Simulation summary

Tl2PoTe3 in C2/m, #12 | DFT-r2SCAN | unit cell volume (Z = 4) 868.6 Å³